Calculated properties

We ran SCAN on ScSI (space group Pmmn) and found that its computed E_g is 2.07 eV.

We ran AM05 on ZnIn4As4S (space group R3m) and found that its computed E_g is 0.00 eV.